Simulation summary

| compound | method | remark | Kubo–Greenwood ρ$_{dc}$ at room temperature [μΩ cm] |
|---|---|---|---|
| amorphous Ti58Ca24Si12W6 | DFT-r2SCAN | a learned potential made the glass; the alloy has partly unmixed | 245 |
| amorphous Zr50Cu50 | DFT-r2SCAN | a learned potential made the glass | 169 |
| amorphous Ni57Zr35Si8 | DFT-r2SCAN | a learned potential made the glass | 186 |
| amorphous Zr66Si34 | DFT-r2SCAN | a learned potential made the glass | 202 |